GGA-PBE run on In2AlGaSe6 (R3, rhombohedral) finished: volume of the conventional unit cell (hexagonal axes) = 723.1 Å³, number of atoms in the cell = 30
GGA-PBEsol run on AgGa2AsSe2 (I-4m2, tetragonal) finished: volume of the conventional unit cell (12 atoms) = 285.9 Å³, volume per atom = 23.83 Å³
r²SCAN run on LaTaO4 (Pbca, orthorhombic) finished: volume of the conventional unit cell = 657.6 Å³, number of atoms in the cell = 48, volume per atom = 13.70 Å³
HSE run on chalcopyrite-type BeSiP2 finished: volume of the conventional unit cell (Z = 4) = 265.3 Å³
HSE06+D3(BJ) run on HfPtSSe3 (P3m1) finished: volume of the conventional unit cell (Z = 1) = 128.4 Å³, volume per atom = 21.40 Å³
MACE-MPA-0 (machine-learned potential) run on Pd6SiSb2 (P-62m, hexagonal) finished: volume of the conventional unit cell = 149.0 Å³, number of atoms in the cell = 9, volume per atom = 16.56 Å³
EAM (force field) run on Al4Co (P-1) finished: volume of the conventional unit cell (Z = 1) = 77.14 Å³
r2SCAN+rVV10 run on C7H3Cl2N (C2/m, monoclinic) finished: volume of the conventional unit cell = 1333 Å³, number of formula units Z = 8
HSE run on Pb4SnSe2Te3 (Imm2, orthorhombic) finished: volume of the conventional unit cell = 641.9 Å³, number of atoms in the cell = 20, volume per atom = 32.10 Å³
GGA-PBE run on ordered Sn0.5Ge0.5 (F-43m, cubic) finished: volume of the conventional unit cell (8 atoms) = 239.9 Å³
r²SCAN run on Nb2Se (C2/m) finished: volume of the conventional unit cell (Z = 8) = 450.5 Å³, volume per atom = 18.77 Å³
r2SCAN+rVV10 run on MgCd3Te4 (P-43m, cubic) finished: volume of the conventional unit cell = 274.1 Å³, number of formula units Z = 1